Compound	Symmetry	System	Functional	Result
hexagonal SrCaP$_{2}$	P$\bar{6}$2m	substitutional As on the P site, 2e site (0, 0, 0.19)	hybrid DFT (HSE06)	(0/-) CTL above the VBM 1.10 eV; (0/-) CTL below the CBM 0.03 eV
tetragonal V$_{2}$MoAl	P4/mmm	-	DFT (r2SCAN)	volume-normalised absorption cross-section of a small spherical particle in water over 400–700 nm 9.1 μm²/μm³; volume-normalised absorption cross-section of a small spherical particle in water over 700–1350 nm 4.1 μm²/μm³